DFT results

| crystal | symmetry | case | method | remark | result | experimental value |
|---|---|---|---|---|---|---|
| I-42d CuAlSe2(110) on Pnma NdScO3(100) | - | - | r2SCAN+rVV10 with HSE06 band edges | 4f levels left out | valence band discontinuity ΔEv (positive if higher in CuAlSe2) 2.46 eV; conduction band discontinuity ΔEc (positive if higher in CuAlSe2) -1.35 eV | - |
| Co2Pt | C2/m | up-down-up-down spin configuration | DFT (r2SCAN) | doubtful | energy relative to the state initialized with parallel spins 453.0 meV per Co atom | - |
| Cr2FeP3 | P21/c | double counting: fixed, bands: pbesol, kelvin: 600 | PBEsol+DMFT at 600 K with a fixed double counting | - | proportion of states on the magnetic ions at the poorer edge of the DMFT band gap, defined as 0 if the gap is absent or set by a broad band 0.00 % | - |
| Ti3CuZn2 | P4mm | - | PET-OMat-S (machine-learned potential) | - | elastic modulus C44 85.72 GPa; Hill-averaged Poisson ratio 0.331; longitudinal acoustic velocity (polycrystalline average) 5.046 km/s; speed of sound (shear waves, polycrystal) 2.539 km/s; elastic-constant Debye temperature TD 341.5 K | - |
| trithorium tetranitride (Th3N4) | R-3m | - | DFT (r2SCAN) | - | distance to the convex hull 0.0 meV/atom; cohesive energy per atom 7.12 eV/atom; crystal density 10.5 g/cm3; formation energy per atom including spin-orbit coupling -1.841 eV/atom | density 10.55 g/cm³ (hexagonal, X-ray), formation enthalpy -309 kcal/mol (298 K) |
| Y2MgSi2 | P4/mbm | - | DFT (r2SCAN) | - | distance between nearest silicon atoms 2.39 Å; Mg–Si nearest-neighbor distance 2.87 Å; Y–Si nearest-neighbor distance 2.96 Å | - |
| Ag2HgGeS4 | I-42m | - | DFT (r2SCAN) | - | mean net atomic charge of Ag from Bader analysis 0.45 e; mean net atomic charge of Hg from Bader analysis 0.62 e; mean net atomic charge of Ge from Bader analysis 1.42 e; mean net atomic charge of S from Bader analysis -0.73 e | - |
| K2Na3AuO4 | C2/m | - | r2SCAN shifted to the HSE06 gap | - | refractive index extrapolated to infinite wavelength 1.82; high-frequency dielectric constant 3.33; index of refraction n for 589 nm light 1.89; Δn(λ → ∞) 0.239; refractive-index anisotropy at 589 nm 0.281; Abbe no. 18 | - |